Simulation summary

Crystal & Space group & Method & Atomic volume [A^3/atom] \\
\hline
CdLi$_2$Br$_4$ & P-42m & r2SCAN & 29.1 \\
ZnCd$_3$S$_2$Te$_2$ & R3m & PBEsol & 27.7 \\
SiTe & R3m & optB86b-vdW & 25.1 \\
Ta$_2$Ti$_2$MgN$_6$ & C2 & r2SCAN & 10.8 \\